Calculated properties

Task: estimate the rev-vdW-DF2 result for InGeTe (R3̄m).
Answer: depth of the highest occupied state below the vacuum level in an isolated layer 5.354 eV, net magnetic moment per unit area of a freestanding monolayer 0 μB per nm², computed difference between the minimum direct gap and the fundamental band gap of the freestanding monolayer 0.07 eV and computed bulk-to-monolayer band-gap widening 0.07 eV